Simulation summary

Formula & Space group & Case & Functional & Remark & Magnetic moment [μB/atom] \\
\hline
dolomite-type CaSn(BO$_3$)$_2$ & - & - & r2SCAN & - & 0.00 \\
CuMgCoO$_3$ (copper magnesium cobalt oxide) & P3m1 & - & r2SCAN+U & - & 0.00 \\
CsGdS$_2$ (cesium gadolinium sulfide) & R$\bar{3}$m & - & r2SCAN+rVV10 & - & 0.00 \\
Cu2PuCl6 & P21/c & - & r2SCAN+U+rVV10 & - & 0.44 \\
Fe7Ni & Pmmm & -2% biaxial strain in the (100) plane & PBEsol & - & 2.09 \\
ordered NiSb$_{0.5}$P$_{0.5}$ & P$\bar{6}$m2 & - & r2SCAN+rVV10 & - & 0.00 \\
ErIrSi3 & I4mm & - & PBEsol+SOC & - & 0.48 \\
Cd$_2$O(OH)$_2$ & P$\bar{3}$m1 & - & r2SCAN+D4 & - & 0.00 \\
SrMnGaP (strontium manganese gallium phosphide) & P4/nmm & - & r2SCAN+rVV10 & - & 0.00 \\
Cs$_2$NiO$_4$ (cesium nickel oxide) & Pnma & - & r2SCAN+U & - & 0.00 \\
Mn-Ir-Tl-Al compound Mn$_2$Ir$_4$TlAl & P4/mmm & - & PBEsol & not the ground state & 0.79 \\
Rb2CeO3 & C2/m & - & HSE06 & - & 0.00 \\
KZnMnBr5 & C2/c & - & r2SCAN+U+rVV10 & - & 0.00 \\
Sr-Ni compound Sr$_6$Ni & Cmcm & - & PBEsol & - & 0.00 \\
BaNi3Ag2 & P6/mmm & on the lattice of BaPt3Ag2 & vdW-DF2 & - & 0.15 \\
Cs2RhOCl5 & Cmcm & - & r2SCAN+rVV10 & - & 0.00 \\